At the DFT-r2SCAN level, K₇Cs₂O₃I₃ (No. 123) shows an electronic part of the relative permittivity (εel) of 3.05.

According to DFT-r2SCAN, Cs₃TaO₈ (No. 121) has an electronic part of the relative permittivity (εel) of 2.76, a min. optical phonon freq. (Γ point) of 40 cm-1 and a highest phonon frequency at Γ with the non-analytical term correction of 898 cm-1.

According to DFT-PBEsol, Pt₂Bi₂O₇ pyrochlore has an electronic part of the relative permittivity (εel) of 9.98, a min. optical phonon freq. (Γ point) of 30 cm-1, a highest phonon frequency at Γ with the non-analytical term correction of 633 cm-1 and a mean wavenumber of the polar vibrational modes of 79 cm-1.

At the DFT-r2SCAN level, ZrH₂P₂O₈ (No. 110) shows an electronic part of the relative permittivity (εel) of 2.61, a lowest optic-mode frequency ω_opt,min of 21 cm-1, a highest phonon frequency at Γ with the non-analytical term correction of 3633 cm-1, a maximum principal refractive index n_max of 1.65 and a maximum principal value of the zirconium Born effective charge tensor of 5.95 e.

According to DFT-r2SCAN, the thallium silver telluride TlAgTe (No. 216) has an electronic part of the relative permittivity (εel) of 19.02, a min. optical phonon freq. (Γ point) of 61 cm-1, a highest phonon frequency at Γ with the non-analytical term correction of 94 cm-1, an average transverse effective charge of thallium of 2.36 e and a maximum principal refractive index n_max of 4.36.

At the DFT-r2SCAN level, the barium oxide BaO (No. 160) shows an electronic part of the relative permittivity (εel) of 3.88, a min. optical phonon freq. (Γ point) of -18 cm-1 and a highest phonon frequency at Γ with the non-analytical term correction of 504 cm-1. As measured, BaO (rocksalt, Fm-3m) has an electronic permittivity of 3.83.

At the DFT-r2SCAN level, elpasolite LaNaCs₂Cl₆ shows an electronic part of the relative permittivity (εel) of 2.66.

At the DFT-r2SCAN level, Ca₂SbI (No. 166) shows an electronic part of the relative permittivity (εel) of 6.12.

At the DFT-r2SCAN level, the strontium hafnium zirconium oxide Sr₂HfZrO₆ (No. 14) shows an electronic part of the relative permittivity (εel) of 4.16, a min. optical phonon freq. (Γ point) of 91 cm-1, a highest phonon frequency at Γ with the non-analytical term correction of 800 cm-1 and a mean wavenumber of the polar vibrational modes of 168 cm-1.

According to DFT-r2SCAN, the scandium aluminum oxide ScAlO₃ (No. 194) has an electronic part of the relative permittivity (εel) of 3.76, a min. optical phonon freq. (Γ point) of 138 cm-1, a highest phonon frequency at Γ with the non-analytical term correction of 810 cm-1 and a mean wavenumber of the polar vibrational modes of 288 cm-1.

According to DFT-r2SCAN, Na₂KB₃O₆ (No. 9) has an electronic part of the relative permittivity (εel) of 2.35, a lowest optic-mode frequency ω_opt,min of 72 cm-1, a highest phonon frequency at Γ with the non-analytical term correction of 1567 cm-1 and a Pekar factor 1/ε∞ − 1/ε_0 of 0.287.

At the DFT-r2SCAN level, B₂O₃-I shows an electronic part of the relative permittivity (εel) of 2.69, a lowest optic-mode frequency ω_opt,min of 124 cm-1, a highest phonon frequency at Γ with the non-analytical term correction of 1588 cm-1 and a spectral width with ε′ < 0 between 770 and 1250 cm⁻¹ of 0 cm-1.

At the DFT-PBEsol level, Bi₂LiSbO₆ (No. 146) shows an electronic part of the relative permittivity (εel) of 5.63, a min. optical phonon freq. (Γ point) of 80 cm-1, a highest phonon frequency at Γ with the non-analytical term correction of 630 cm-1 and a mean wavenumber of the polar vibrational modes of 122 cm-1.

According to DFT-r2SCAN, B₂SO₆ (No. 122) has an electronic part of the relative permittivity (εel) of 2.70, a lowest optic-mode frequency ω_opt,min of 107 cm-1, a highest phonon frequency at Γ with the non-analytical term correction of 1375 cm-1 and a spectral width with ε′ < 0 between 770 and 1250 cm⁻¹ of 28 cm-1.

According to DFT-r2SCAN, ordered Ba₀.₇₅Ca₀.₂₅F₂ (No. 221) has an electronic part of the relative permittivity (εel) of 2.27, a lowest optic-mode frequency ω_opt,min of 74 cm-1 and a highest phonon frequency of 369 cm-1.

At the DFT-r2SCAN level, Si₂B₂O₇ (No. 1) shows an electronic part of the relative permittivity (εel) of 2.32.

According to DFT-r2SCAN, the sodium nitride NaN₃ (No. 127) has an electronic part of the relative permittivity (εel) of 2.52, a lowest optic-mode frequency ω_opt,min of -85 cm-1 and a highest phonon frequency at Γ with the non-analytical term correction of 2218 cm-1. When NaN3 (R-3m) is measured, the electronic permittivity is 2.2.

According to DFT-r2SCAN, IrSBr (No. 59) has an electronic part of the relative permittivity (εel) of 16.40.

At the DFT-r2SCAN level, the cesium silver zirconium selenide CsAgZrSe₃ (No. 63) shows an electronic part of the relative permittivity (εel) of 8.13.

At the DFT-r2SCAN level, Rb2CaHfO4 (P2/c) shows an electronic part of the relative permittivity (εel) of 3.42, a min. optical phonon freq. (Γ point) of 60 cm-1 and a highest phonon frequency at Γ with the non-analytical term correction of 614 cm-1.

At the DFT-r2SCAN level, chalcopyrite NaPN₂ (No. 122) shows an electronic part of the relative permittivity (εel) of 3.78, a min. optical phonon freq. (Γ point) of 150 cm-1, a highest phonon frequency at Γ with the non-analytical term correction of 1202 cm-1 and a mean wavenumber of the polar vibrational modes of 238 cm-1.

At the DFT-r2SCAN level, the sodium thallium silver chloride NaTlAg₂Cl₄ (No. 47) shows an electronic part of the relative permittivity (εel) of 3.91, a lowest optic-mode frequency ω_opt,min of -88 cm-1 and a highest phonon frequency at Γ with the non-analytical term correction of 254 cm-1.

At the DFT-r2SCAN level, the tantalum niobium oxide TaNbO₅ (No. 9) shows an electronic part of the relative permittivity (εel) of 5.41.

According to DFT-r2SCAN, Pt₂TeCl₂ (No. 72) has an electronic part of the relative permittivity (εel) of 7.51.

According to DFT-r2SCAN, RbGeBrCl₂ (No. 33) has an electronic part of the relative permittivity (εel) of 3.14, a min. optical phonon freq. (Γ point) of 20 cm-1 and a highest phonon frequency at Γ with the non-analytical term correction of 303 cm-1.

According to DFT-r2SCAN, Pd₂TeCl₂ (No. 15) has an electronic part of the relative permittivity (εel) of 10.68.

At the DFT-r2SCAN level, TiLi₃SbO₆ (No. 5) shows an electronic part of the relative permittivity (εel) of 3.80, a min. optical phonon freq. (Γ point) of 79 cm-1, a highest phonon frequency at Γ with the non-analytical term correction of 752 cm-1, a lowest IR-active phonon frequency of 79 cm-1 and a static birefringence Δn(0) of 1.67.

At the HSE06+D3 level, the tungsten telluride WTe₂ (No. 160) shows an electronic part of the relative permittivity (εel) of 15.22, a min. optical phonon freq. (Γ point) of 134 cm-1 and a highest phonon frequency at Γ with the non-analytical term correction of 262 cm-1.

According to DFT-r2SCAN, Na₂KPO₄ (No. 121) has an electronic part of the relative permittivity (εel) of 2.31.

At the DFT-HSE06 level, the gallium phosphide GaP shows an electronic part of the relative permittivity (εel) of 8.92, a min. optical phonon freq. (Γ point) of 362 cm-1 and a highest phonon frequency at Γ with the non-analytical term correction of 402 cm-1. Experimentally, it has an electronic permittivity of 9.11 (zincblende, 300 K, derived from refractive index data).

According to DFT-r2SCAN, α-V₂Pb₃O₈ (No. 5) has an electronic part of the relative permittivity (εel) of 5.00, a min. optical phonon freq. (Γ point) of 41 cm-1, a highest phonon frequency at Γ with the non-analytical term correction of 901 cm-1 and a mean wavenumber of the polar vibrational modes of 66 cm-1.

At the DFT-r2SCAN level, TlHgF2 (C2/m) shows an electronic part of the relative permittivity (εel) of 4.45.